Simulation summary

crystal & symmetry & case & method & result \\
\hline
Ag$_4$C$_4$N$_4$Te$_3$S & Pm, #6 & +3% isotropic strain within the (001) plane & DFT-r2SCAN & median energy of the optical transitions 5.621 eV \\
AlB$_4$N$_5$ & Imm2, #44 & - & DFT-r2SCAN & median energy of the optical transitions 12.04 eV \\
BaCu$_2$Se$_2$ & Pnma, #62 & +3% isotropic strain within the (001) plane & BEEF-vdW & median energy of the optical transitions 3.606 eV; energy relative to the unstrained cell 10.51 meV/atom; mean in-plane stress, positive in tension 2.297 GPa \\
double perovskite Sr$_2$AlTaO$_6$ & - & under uniaxial strain of -1% in the [110] direction & TASK & median energy of the optical transitions 11.24 eV \\
tetragonal SrSnO$_3$ & - & - & DFT-PBEsol & median energy of the optical transitions 8.289 eV \\
CsClF$_6$ & R$\bar{3}$, #148 & - & DFT-PBEsol & median energy of the optical transitions 6.755 eV \\
SiBr4 & I-43m & - & MGGAC & median energy of the optical transitions 10.64 eV \\
VSe$_2$H & R3m, #160 & - & r2SCAN+D3(BJ) & median energy of the optical transitions 3.429 eV \\
La2W3O12 & C2/c & - & BEEF-vdW & median energy of the optical transitions 7.800 eV \\
PtTl$_2$F$_6$ & P$\bar{3}$m1, #164 & under uniaxial strain of -1.5% in the [1$\bar{1}$00] direction & DFT-r2SCAN & median energy of the optical transitions 7.174 eV; energy relative to the unstrained cell 0.502 meV/atom; uniaxial stress, positive in tension -0.482 GPa \\
Cu$_2$AlBS$_4$ & C2, #5 & - & DSH & median energy of the optical transitions 8.121 eV \\
BaSc$_2$Te$_4$O$_{12}$ & P$\bar{1}$, #2 & under uniaxial strain of -1.2% in the [100] direction & DFT-PBEsol & median energy of the optical transitions 6.778 eV; energy relative to the unstrained cell 0.511 meV/atom; uniaxial stress, positive in tension -0.802 GPa \\
pyrite-type ZnO$_2$ & - & - & BLYP & median energy of the optical transitions 9.101 eV \\
InAl5As4P2 & P3m1 & at 4 GPa & DFT-PBEsol & median energy of the optical transitions 4.414 eV \\